{"formula": "LiMg(NH3)2(BH4)3", "sg": "P63/m", "xc": "DFT-r2SCAN", "r2SCAN gap without the coupling [eV]": 6.99}
{"formula": "InAsTe3", "sg": "P21/m, #11", "case": "conduction-band electrons", "xc": "HSE06 + SOC", "highest power factor over relaxation time (300 K) [×10¹⁰ W/(m K² s)]": 6.2, "highest power factor over relaxation time (600 K) [×10¹⁰ W/(m K² s)]": 24, "highest power factor over relaxation time (900 K) [×10¹⁰ W/(m K² s)]": 48}